Formula; Space group; Case; Theory; Result
Na3Tl3HgCl8; R-3m; -; r2SCAN+rVV10; "EFG V_zz (Na) 0.21 ×10²¹ V/m²; Na quadrupolar asymmetry parameter η_Q 0.07; Na NQCC (absolute value) 0.519 MHz; highest Na NQR frequency 0.260 MHz; EFG V_zz (Tl) -7.64 ×10²¹ V/m²"
BaPb5Te6; C2/m, #12; -; r2SCAN+rVV10; volume 35.7 Å^3/atom
K3Ag3As2; R-3m, #166; point defect Vac_As, under the most favorable growth conditions for the defect; r2SCAN+rVV10 with HSE06 band edges; midgap formation energy 1.32 eV
MgCd4S5; I-4, #82; point defect S_i, under the most favorable growth conditions for the defect; r2SCAN+rVV10 with HSE06 band edges; "E_f(q = +3, E_F = E_VBM) 1.13 eV; E_f(q = +2, E_F = E_VBM) 0.66 eV; E_f(q = +1, E_F = E_VBM) 0.92 eV; E_f(q = 0, E_F = E_VBM) 1.48 eV; E_f(q = -1, E_F = E_VBM) 4.55 eV; E_f(q = -2, E_F = E_VBM) 7.02 eV"